First-principles data

Cs3AgGe4 in Pmmn, orthorhombic by r2SCAN+rVV10 => unit-cell volume (16 atoms) 572.3 Å³, volume per atom 35.77 Å³
cadmium ferrite (CdFe2O4) by r2SCAN+U => unit-cell volume 665.8 Å³, number of formula units Z 8
BaZnP14 in Pnma by r2SCAN meta-GGA => unit-cell volume 1382 Å³, number of atoms in the cell 64, volume per atom 21.60 Å³
SnSi4C5 in I-4, tetragonal by PET-OMat-S (machine-learned potential) => unit-cell volume 229.3 Å³, number of formula units Z 2, volume per atom 11.47 Å³
Na2Mn2AsP in P4mm, tetragonal by GGA-PBEsol (remark: not the ground state) => unit-cell volume (6 atoms) 101.1 Å³
Rh4Co in R-3m, rhombohedral by PET-OMat-S (machine-learned potential) => unit-cell volume (hexagonal axes, Z = 3) 203.1 Å³
MgCdZrGeO6 in R3, rhombohedral by r2SCAN meta-GGA => unit-cell volume (hexagonal axes) 335.5 Å³, number of formula units Z 3
TaNbW2CN3 in P4mm by DFT-LDA => unit-cell volume 81.88 Å³, number of atoms in the cell 8